Experiment gives YFe2Ge2 (ThCr2Si2 type, I4/mmm) a band gap of 0 eV (a metal, no gap). r2SCAN+DMFT at 600 K with a fixed double counting, paramagnetic gives YFe2Ge2 in I4/mmm (double counting: fixed, bands: r2scan, kelvin: 600) a paramagnet's gap by DMFT of 0.0 eV, a paramagnet's largest lasting local moment along one axis by DMFT of 0.66 μB and a largest instantaneous local moment along one axis by DMFT of 1.85 μB.